HoRuB2 [#62] by DFT (r2SCAN) -> field gradient Vzz (Ru) 6.38 ×10²¹ V/m², field gradient's asymmetry (Ru) 0.79, quadrupole coupling size (Ru) 70.9 MHz, highest NQR line (Ru) 19.4 MHz, field gradient Vzz (B) 0.31 ×10²¹ V/m², field gradient's asymmetry (B) 0.81
orthorhombic CsCaI3 [#62] by r²SCAN+rVV10 -> field gradient Vzz (Cs) 2.40 ×10²¹ V/m², field gradient's asymmetry (Cs) 0.32, quadrupole coupling size (Cs) 0.199 MHz, highest NQR line (Cs) 0.042 MHz, field gradient Vzz (Ca) -0.22 ×10²¹ V/m², field gradient's asymmetry (Ca) 0.71
Y2NiIrB2N2 [#115] by DFT (r2SCAN) -> field gradient Vzz (Y) -6.53 ×10²¹ V/m², field gradient's asymmetry (Y) 0.20, field gradient Vzz (Ni) 4.59 ×10²¹ V/m², field gradient's asymmetry (Ni) 0.00, quadrupole coupling size (Ni) 18.0 MHz, highest NQR line (Ni) 8.99 MHz
ZrNiP [#187] by DFT (r2SCAN) -> field gradient Vzz (Zr) 1.41 ×10²¹ V/m², field gradient's asymmetry (Zr) 0.00, quadrupole coupling size (Zr) 6.00 MHz, highest NQR line (Zr) 1.80 MHz, field gradient Vzz (Ni) -0.62 ×10²¹ V/m², field gradient's asymmetry (Ni) 0.00
C11H21NO4 [P21] by r²SCAN+rVV10 -> field gradient Vzz (N) -9.97 ×10²¹ V/m², field gradient's asymmetry (N) 0.07, quadrupole coupling size (N) 4.93 MHz, highest NQR line (N) 3.79 MHz
BaHBr [#129] by r²SCAN+rVV10 -> field gradient Vzz (Ba) 2.32 ×10²¹ V/m², field gradient's asymmetry (Ba) 0.00, quadrupole coupling size (Ba) 13.2 MHz, highest NQR line (Ba) 6.62 MHz, field gradient Vzz (H) -0.026 ×10²¹ V/m², field gradient's asymmetry (H) 0.00
K2ThSeS2 [#12] by r²SCAN+rVV10 -> field gradient Vzz (S) 0.37 ×10²¹ V/m², field gradient's asymmetry (S) 0.76, quadrupole coupling size (S) 0.624 MHz, highest NQR line (S) 0.340 MHz
Zr2Pd9Sn [#123] by DFT (r2SCAN) -> field gradient Vzz (Zr) 0.24 ×10²¹ V/m², field gradient's asymmetry (Zr) 0.00, quadrupole coupling size (Zr) 1.01 MHz, highest NQR line (Zr) 0.303 MHz, field gradient Vzz (Sn) 1.40 ×10²¹ V/m², field gradient's asymmetry (Sn) 0.00
CoGeOSe [Pca21] by DFT (r2SCAN) -> field gradient Vzz (Co) -4.50 ×10²¹ V/m², field gradient's asymmetry (Co) 0.79, quadrupole coupling size (Co) 45.7 MHz, highest NQR line (Co) 9.13 MHz, field gradient Vzz (Ge) -11.6 ×10²¹ V/m², field gradient's asymmetry (Ge) 0.69
SrMgBe2F8 [#12] by DFT (r2SCAN) -> field gradient Vzz (Sr) -7.87 ×10²¹ V/m², field gradient's asymmetry (Sr) 0.39, quadrupole coupling size (Sr) 58.1 MHz, highest NQR line (Sr) 9.55 MHz, field gradient Vzz (Mg) -1.71 ×10²¹ V/m², field gradient's asymmetry (Mg) 0.36
Ba6EuCl2F12 [#174] by DFT (r2SCAN) -> field gradient Vzz (Eu) 10.9 ×10²¹ V/m², field gradient's asymmetry (Eu) 0.00, quadrupole coupling size (Eu) 237 MHz, highest NQR line (Eu) 71.1 MHz
Ti2Rh2Zn3 [#12] by DFT (r2SCAN) -> field gradient Vzz (Ti) 3.14 ×10²¹ V/m², field gradient's asymmetry (Ti) 0.08, quadrupole coupling size (Ti) 18.8 MHz, highest NQR line (Ti) 4.02 MHz, field gradient Vzz (Rh) 5.22 ×10²¹ V/m², field gradient's asymmetry (Rh) 0.26
TlBaSrYCu2O7 [#6] by r²SCAN+U -> field gradient Vzz (Sr) -4.23 ×10²¹ V/m², field gradient's asymmetry (Sr) 0.05, quadrupole coupling size (Sr) 31.2 MHz, highest NQR line (Sr) 5.20 MHz, field gradient Vzz (Y) -2.11 ×10²¹ V/m², field gradient's asymmetry (Y) 0.08
CeScNi2Ge2 [#164] by DFT (r2SCAN) -> field gradient Vzz (Sc) 1.47 ×10²¹ V/m², field gradient's asymmetry (Sc) 0.01, quadrupole coupling size (Sc) 7.81 MHz, highest NQR line (Sc) 1.67 MHz, field gradient Vzz (Ni) 4.15 ×10²¹ V/m², field gradient's asymmetry (Ni) 0.00
Li3Ni5OF11 [#1] by r²SCAN+U -> field gradient Vzz (O) -6.58 ×10²¹ V/m², field gradient's asymmetry (O) 0.48, quadrupole coupling size (O) 4.07 MHz, highest NQR line (O) 1.17 MHz
Ta2V3Pt [#194] by DFT (r2SCAN) -> field gradient Vzz (Ta) -3.04 ×10²¹ V/m², field gradient's asymmetry (Ta) 0.00, quadrupole coupling size (Ta) 233 MHz, highest NQR line (Ta) 49.9 MHz, field gradient Vzz (V) -2.39 ×10²¹ V/m², field gradient's asymmetry (V) 0.16
Ca2LaCu9 [#166] by DFT (r2SCAN) -> field gradient Vzz (Ca) -0.24 ×10²¹ V/m², field gradient's asymmetry (Ca) 0.00, quadrupole coupling size (Ca) 0.241 MHz, highest NQR line (Ca) 0.052 MHz, field gradient Vzz (La) 12.4 ×10²¹ V/m², field gradient's asymmetry (La) 0.00
BiIn2S4 [#126] by r²SCAN+rVV10 -> field gradient Vzz (Bi) -89.3 ×10²¹ V/m², field gradient's asymmetry (Bi) 0.00, quadrupole coupling size (Bi) 911 MHz, highest NQR line (Bi) 152 MHz, field gradient Vzz (S) -5.45 ×10²¹ V/m², field gradient's asymmetry (S) 0.39
Cs2PbV2O7 [R-3m] by DFT (r2SCAN) -> field gradient Vzz (V) 2.22 ×10²¹ V/m², field gradient's asymmetry (V) 0.00, quadrupole coupling size (V) 2.79 MHz, highest NQR line (V) 0.598 MHz
Hf2Pd [#139] by DFT (r2SCAN) -> field gradient Vzz (Hf) 7.99 ×10²¹ V/m², field gradient's asymmetry (Hf) 0.00, quadrupole coupling size (Hf) 651 MHz, highest NQR line (Hf) 139 MHz
La2RhPd [#12] by DFT (r2SCAN) -> field gradient Vzz (Rh) -6.94 ×10²¹ V/m², field gradient's asymmetry (Rh) 0.86, field gradient Vzz (Pd) 4.83 ×10²¹ V/m², field gradient's asymmetry (Pd) 0.34, quadrupole coupling size (Pd) 77.1 MHz, highest NQR line (Pd) 22.6 MHz
GdTeCl [#129] by r²SCAN+rVV10 -> field gradient Vzz (Cl) 5.22 ×10²¹ V/m², field gradient's asymmetry (Cl) 0.00, quadrupole coupling size (Cl) 10.3 MHz, highest NQR line (Cl) 5.16 MHz
Nb2RhPd [#123] by DFT (r2SCAN) -> field gradient Vzz (Nb) -1.14 ×10²¹ V/m², field gradient's asymmetry (Nb) 0.45, quadrupole coupling size (Nb) 8.85 MHz, highest NQR line (Nb) 1.45 MHz, field gradient Vzz (Pd) -0.36 ×10²¹ V/m², field gradient's asymmetry (Pd) 0.00
YMgPd [P-62m] by DFT (r2SCAN) -> field gradient Vzz (Y) 1.72 ×10²¹ V/m², field gradient's asymmetry (Y) 0.09, field gradient Vzz (Mg) 0.48 ×10²¹ V/m², field gradient's asymmetry (Mg) 0.36, quadrupole coupling size (Mg) 2.29 MHz, highest NQR line (Mg) 0.670 MHz